CoVO3 (space group Pnma) (element: Co) was studied in PBEsol+U+V (U and V by linear response), where its largest magnetic moment on any atom calculated with PBEsol+U+V equals 2.50 μ_B. copper iron diselenide (space group Fmm2, No. 42) (element: Fe) was studied in PBEsol+U+V (U and V by linear response), where its largest magnetic moment on any atom calculated with PBEsol+U+V equals 3.55 μ_B. Within PBEsol+U+V (U and V by linear response), cesium iron oxide (CsFeO$_{2}$) (space group P4$_{1}$2$_{1}$2, No. 92) (element: Fe) is found to have a largest magnetic moment on any atom calculated with PBEsol+U+V of 3.58 μ_B. rubidium ferrite (space group P2$_{1}$2$_{1}$2$_{1}$, No. 19) (element: Fe) was studied in PBEsol+U+V (U and V by linear response), where its largest magnetic moment on any atom calculated with PBEsol+U+V equals 3.58 μ_B. Within PBEsol+U+V (U and V by linear response), cesium nickel fluoride (Cs$_{4}$Ni$_{3}$F$_{12}$) (space group P2/m, No. 10) (element: Ni) is found to have a largest magnetic moment on any atom calculated with PBEsol+U+V of 1.71 μ_B.